Sr₂PbSnO₆ (space group P2₁/c) by HSE06 → min. Sn–1NN distance 2.064 Å, longest center-to-vertex distance in the Sn coordination polyhedron 2.068 Å